Simulation summary

Calculations on Cd3ZnSe4 (space group P-43m) with PBEsol+D3 yield a volume of the conventional unit cell of 205.5 Å³ and a number of atoms in the cell of 8. With SevenNet-l3i5+D3(BJ) (machine-learned potential), we obtain for BiSbS3 (space group R3m) a volume of the conventional unit cell (hexagonal axes, 15 atoms) of 360.0 Å³ and a volume per atom of 24.00 Å³.